Simulation summary

Task: estimate the r²SCAN result for Sc$_{3}$CuSi$_{2}$ (Pnma).
Answer: volume 18.4 A^3/atom

Task: estimate the PET-MAD-S 1.6 (machine-learned potential) result for CdHg3Te4 (R3m) (at 1 GPa).
Answer: volume 34.6 A^3/atom